First-principles data

Q: What does r2SCAN meta-GGA give for CaCuScS3 in Cmcm?
A: The unit cell volume (Z = 4) is 454.8 Å³.

Task: estimate the PBE+D3(BJ) result for orthorhombic HfO₂ in Pca2₁, No. 29.
Answer: volume of the unit cell 134.6 Å³, number of atoms in the cell 12 and volume per atom 11.22 Å³

Q: What does HSE06 hybrid DFT give for LaZn5 in F-43m?
A: The unit cell volume (Z = 4) is 462.6 Å³.

Q: What does DFT (PBEsol) give for ZrRu3Ge2Si2 in Pm?
A: The unit-cell volume is 116.8 Å³ and the number of atoms in the cell is 8.

Q: What does r2SCAN meta-GGA give for orthorhombic Ti₂YO₄ in Cmcm, No. 63?
A: The conventional cell volume is 308.0 Å³ and the number of formula units Z is 4.

Task: estimate the r2SCAN meta-GGA result for CaMgS2 in P4/mmm.
Answer: volume of the unit cell 82.39 Å³ and number of formula units Z 1

Task: estimate the r2SCAN meta-GGA result for monoclinic In₂AuSr₂ in C2/m, No. 12.
Answer: unit cell volume 605.4 Å³, number of formula units Z 4 and volume per atom 30.27 Å³

Q: What does PET-OMat-S (machine-learned potential) give for tetragonal Co₄CaSrN₄ in I422, No. 97?
A: The conventional cell volume (20 atoms) is 298.3 Å³ and the volume per atom is 14.91 Å³.

Task: estimate the rigid-ion Morse (force field) result for cubic Ba₃GeO₅ in P4̄3m, No. 215.
Answer: unit cell volume 179.2 Å³ and number of formula units Z 1

Task: estimate the r²SCAN+U result for Li4Fe3CrO8 in R-3m.
Answer: volume of the unit cell (hexagonal axes) 432.5 Å³, number of formula units Z 3 and volume per atom 9.010 Å³

Q: What does r2SCAN meta-GGA give for tetragonal InAuBa₂ in P4/mmm, No. 123?
A: The unit cell volume (Z = 1) is 141.5 Å³.

Q: What does DFT (PBEsol) give for CdGa2SiO6 in P-6m2?
A: The volume of the conventional unit cell is 116.4 Å³, the number of formula units Z is 1 and the volume per atom is 11.64 Å³.

Task: estimate the r²SCAN+rVV10 result for orthorhombic CuYSrTe₃ in Pnma, No. 62.
Answer: cell volume V 706.6 Å³ and number of formula units Z 4

Task: estimate the DFT (PBE) result for LiCaAlAs2 in Pmmm.
Answer: unit-cell volume (5 atoms) 134.6 Å³

Q: What does MACE-MPA-0 (machine-learned potential) give for hexagonal TiHfBS in P6₃mc, No. 186?
A: The cell volume is 117.0 Å³ and the number of atoms in the cell is 8.

Q: What does PET-MAD-S 1.6 (machine-learned potential) give for monoclinic GaTlCl₂F₄ in C2/m, No. 12?
A: The volume of the conventional unit cell is 259.4 Å³ and the number of atoms in the cell is 16.

Task: estimate the MACE-MPA-0 (machine-learned potential) result for tetragonal GaAuSeTe in P4/mmm, No. 123.
Answer: cell volume V (Z = 1) 94.55 Å³

Task: estimate the MACE-MPA-0 (machine-learned potential) result for monoclinic Ru₇Si₂O₁₂ in C2/c, No. 15 (remark: doubtful: it relaxed to a cell whose proportions differ from the given one's by over 8%).
Answer: unit cell volume 908.8 Å³, number of atoms in the cell 84 and volume per atom 10.82 Å³

Q: What does HSE06 hybrid DFT give for Y2CuGe in Amm2?
A: The cell volume is 182.5 Å³ and the number of formula units Z is 2.

Task: estimate the DFT-LDA result for trigonal Sn₂Ge₂S₇Se in P3m1, No. 156.
Answer: unit cell volume 246.8 Å³, number of formula units Z 1 and volume per atom 20.56 Å³

Q: What does DFT-LDA give for tetragonal GeSc₂Te₄ in I4̄m2, No. 119?
A: The cell volume V is 382.5 Å³, the number of formula units Z is 2 and the volume per atom is 27.32 Å³.

Q: What does r2SCAN meta-GGA give for triclinic OsAl₈Ca₃O₁₆ in P1, No. 1?
A: The unit-cell volume (Z = 1) is 291.8 Å³.

Q: What does PET-MAD-S 1.6 (machine-learned potential) give for L10 IrNb?
A: The unit cell volume is 31.96 Å³ and the number of atoms in the cell is 2.

Q: What does DFT (PBEsol) give for rock-salt PbSe in Fm-3m?
A: The unit cell volume (Z = 4) is 227.3 Å³.